DFT-r2SCAN run on CaCdAl8O14 (space group C2) finished: average bond length from Ca to its 5 closest atoms = 2.324 Å, average bond length from Cd to its 5 closest atoms = 2.304 Å